calcium copper oxide CaCu6O8 (Fm-3m); DFT-r2SCAN; magnitude of e²qQ/h at the Cu site 9.35 MHz; highest ν_NQR(Cu) 4.98 MHz; zz component of the O electric-field-gradient tensor in its principal axis system -15.0 ×10²¹ V/m²; asymmetry parameter of the electric field gradient at O 0.17; magnitude of e²qQ/h at the O site 9.28 MHz; highest ν_NQR(O) 2.77 MHz
MnGa2Br6Cl2 (C2/m); r2SCAN+U+rVV10; magnitude of e²qQ/h at the Ga site 18.0 MHz; highest ν_NQR(Ga) 9.04 MHz; zz component of the Cl electric-field-gradient tensor in its principal axis system 16.9 ×10²¹ V/m²; asymmetry parameter of the electric field gradient at Cl 0.32; magnitude of e²qQ/h at the Cl site 33.4 MHz; highest ν_NQR(Cl) 17.0 MHz
Ba2Cu(PO4)2 (C2/m); DFT-r2SCAN; magnitude of e²qQ/h at the Cu site 35.2 MHz; highest ν_NQR(Cu) 17.6 MHz; zz component of the P electric-field-gradient tensor in its principal axis system -1.86 ×10²¹ V/m²; asymmetry parameter of the electric field gradient at P 0.89
lithium aluminum osmium oxide Li4AlOsO6 (C2); DFT-r2SCAN; magnitude of e²qQ/h at the Al site 0.338 MHz
MnInTiSe3 (P21/m); DFT-r2SCAN; magnitude of e²qQ/h at the In site 51.7 MHz; highest ν_NQR(In) 8.25 MHz; zz component of the Ti electric-field-gradient tensor in its principal axis system 3.54 ×10²¹ V/m²; asymmetry parameter of the electric field gradient at Ti 0.63; magnitude of e²qQ/h at the Ti site 21.2 MHz; highest ν_NQR(Ti) 4.34 MHz
TaAuZn (P4/nmm); DFT-r2SCAN; magnitude of e²qQ/h at the Zn site 3.68 MHz; highest ν_NQR(Zn) 1.10 MHz
lanthanum beryllium hydride LaBeH5 (Imm2); DFT-r2SCAN; magnitude of e²qQ/h at the Be site 0.430 MHz; highest ν_NQR(Be) 0.215 MHz
EuPd2Pt3 intermetallic (P6/mmm); DFT-r2SCAN; magnitude of e²qQ/h at the Pd site 73.7 MHz; highest ν_NQR(Pd) 22.1 MHz
barium bismuth antimonide BaBiSb (Cmcm); r2SCAN+rVV10; magnitude of e²qQ/h at the Bi site 993 MHz; highest ν_NQR(Bi) 165 MHz; zz component of the Sb electric-field-gradient tensor in its principal axis system -47.1 ×10²¹ V/m²; asymmetry parameter of the electric field gradient at Sb 0.21; magnitude of e²qQ/h at the Sb site 619 MHz; highest ν_NQR(Sb) 184 MHz
Zr3PdPt2InAl2 (Amm2); DFT-r2SCAN; magnitude of e²qQ/h at the In site 99.3 MHz; highest ν_NQR(In) 15.3 MHz; zz component of the Al electric-field-gradient tensor in its principal axis system 0.66 ×10²¹ V/m²; asymmetry parameter of the electric field gradient at Al 0.86; magnitude of e²qQ/h at the Al site 2.33 MHz; highest ν_NQR(Al) 0.631 MHz
KLuBeF6 (P21/m); DFT-r2SCAN; magnitude of e²qQ/h at the Lu site 769 MHz; highest ν_NQR(Lu) 153 MHz; zz component of the Be electric-field-gradient tensor in its principal axis system -0.092 ×10²¹ V/m²; asymmetry parameter of the electric field gradient at Be 0.83; magnitude of e²qQ/h at the Be site 0.117 MHz; highest ν_NQR(Be) 0.065 MHz
calcium aluminum tantalum oxide CaAlTaO5 (P2_1/c); DFT-r2SCAN; magnitude of e²qQ/h at the Al site 3.11 MHz; highest ν_NQR(Al) 0.852 MHz
La8RuZn2 (C2/m); DFT-r2SCAN; magnitude of e²qQ/h at the Zn site 7.45 MHz; highest ν_NQR(Zn) 2.14 MHz
calcium zirconium molybdenum oxide Ca2ZrMoO6 (P-1); r2SCAN+U; magnitude of e²qQ/h at the Zr site 18.6 MHz; highest ν_NQR(Zr) 5.45 MHz; zz component of the Mo electric-field-gradient tensor in its principal axis system -11.7 ×10²¹ V/m²; asymmetry parameter of the electric field gradient at Mo 0.15; magnitude of e²qQ/h at the Mo site 6.20 MHz; highest ν_NQR(Mo) 1.85 MHz
Sc4RuAl (C2/c); DFT-r2SCAN; magnitude of e²qQ/h at the Al site 6.22 MHz; highest ν_NQR(Al) 1.84 MHz
Zr2VZnN (P4/mmm); DFT-r2SCAN; magnitude of e²qQ/h at the V site 14.8 MHz; highest ν_NQR(V) 3.18 MHz; zz component of the Zn electric-field-gradient tensor in its principal axis system -0.70 ×10²¹ V/m²; asymmetry parameter of the electric field gradient at Zn 0.00; magnitude of e²qQ/h at the Zn site 2.06 MHz; highest ν_NQR(Zn) 0.619 MHz
SrPd4SbP2 (P4/mmm); DFT-r2SCAN; magnitude of e²qQ/h at the Sb site 90.5 MHz; highest ν_NQR(Sb) 27.1 MHz; zz component of the P electric-field-gradient tensor in its principal axis system 5.46 ×10²¹ V/m²; asymmetry parameter of the electric field gradient at P 0.00
CaZrBi intermetallic (P4/nmm); r2SCAN+rVV10; magnitude of e²qQ/h at the Zr site 15.5 MHz; highest ν_NQR(Zr) 4.64 MHz; zz component of the Bi electric-field-gradient tensor in its principal axis system 4.34 ×10²¹ V/m²; asymmetry parameter of the electric field gradient at Bi 0.00; magnitude of e²qQ/h at the Bi site 44.3 MHz; highest ν_NQR(Bi) 7.38 MHz
HfTiNi2Cu2Al2 (P-4m2); DFT-r2SCAN; magnitude of e²qQ/h at the Ti site 5.14 MHz; highest ν_NQR(Ti) 1.10 MHz; zz component of the Ni electric-field-gradient tensor in its principal axis system 0.44 ×10²¹ V/m²; asymmetry parameter of the electric field gradient at Ni 0.79; magnitude of e²qQ/h at the Ni site 1.71 MHz; highest ν_NQR(Ni) 0.940 MHz
BaZnAs2O7 (P2_1/c); DFT-r2SCAN; magnitude of e²qQ/h at the Zn site 17.6 MHz; highest ν_NQR(Zn) 5.10 MHz
Ba3SrGe2O8 (P-3m1); DFT-r2SCAN; magnitude of e²qQ/h at the Ge site 23.2 MHz; highest ν_NQR(Ge) 3.87 MHz
Ta4BP (P4/mcc); DFT-r2SCAN; magnitude of e²qQ/h at the B site 1.19 MHz; highest ν_NQR(B) 0.596 MHz; zz component of the P electric-field-gradient tensor in its principal axis system 7.19 ×10²¹ V/m²; asymmetry parameter of the electric field gradient at P 0.00
RhTeCl (C2/m); r2SCAN+rVV10; magnitude of e²qQ/h at the Cl site 8.12 MHz; highest ν_NQR(Cl) 4.30 MHz
yttrium silver magnesium telluride YAgMgTe3 (P2_1/m); r2SCAN+rVV10; magnitude of e²qQ/h at the Mg site 2.11 MHz; highest ν_NQR(Mg) 0.624 MHz